* Ba4Ir2O9 (P-3m1), (10-10) surface, ending in half a plane of O over O: DFT (r2SCAN) mean tensile surface stress (τ11 + τ22)/2 0.9 N/m